First-principles data

Sn2S3Se (P3m1, no. 156) by PET-OMAD-S+D3(BJ) (machine-learned potential) => volume of the unit cell 261.2 Å³, number of formula units Z 2
NbSrNO2 (Ima2, no. 46) by GGA-PBEsol => unit cell volume (20 atoms) 263.9 Å³, volume per atom 13.20 Å³
C4H12Br4FeP (F-43m, no. 216) by SevenNet-l3i5+D3(BJ) (machine-learned potential) => unit-cell volume (88 atoms) 1280 Å³
chromium niobate (CrNbO4) (I41md, no. 109) by r²SCAN+U => cell volume (Z = 4) 261.6 Å³
mercurous bromide (HgBr) (I4/mmm, no. 139) by r²SCAN+D4 => unit cell volume (8 atoms) 245.8 Å³, volume per atom 30.73 Å³
MnFeInGa (Pmmm) by r²SCAN => conventional cell volume (4 atoms) 62.11 Å³
Ga4TeSe3 (Pm, no. 6) by rVV10 => unit cell volume (8 atoms) 218.2 Å³
La3Ni2O7 (I4/mmm) by r²SCAN+U => unit cell volume (24 atoms) 301.0 Å³
MoNb2O8 (Cmm2, no. 35) by GGA-PBEsol => cell volume V (Z = 2) 304.5 Å³
PbSnO2 (Pma2) by LDA => conventional cell volume 139.7 Å³, number of atoms in the cell 8
CdMg3S4 (P-43m, no. 215) by r²SCAN+rVV10 => cell volume (8 atoms) 184.2 Å³
Ta4Sr3O12 (Im-3, no. 204) by r²SCAN => unit cell volume 509.6 Å³, number of atoms in the cell 38
Os2NbTa2 (I4/mmm, no. 139) by r²SCAN => cell volume V 164.6 Å³, number of atoms in the cell 10
RbSrCo2O4 (I-4) by r²SCAN+U => cell volume 237.8 Å³, number of atoms in the cell 16
BiLuO3 (R3c, no. 161) by PBEsol+D3(BJ) => unit-cell volume (hexagonal axes, Z = 6) 437.6 Å³
MoSSe (P3m1, no. 156) by PBE+D3(BJ) => unit cell volume (Z = 4) 220.9 Å³